Computed values

rhombohedral thallium manganese indium sulfide Tl4MnIn3S8 in R-3m, #166 by r2SCAN → unit-cell volume (hexagonal axes) 1126 Å³, number of formula units Z 3
Hf3Nb2Pt in Cmmm by r2SCAN → volume of the unit cell (12 atoms) 228.3 Å³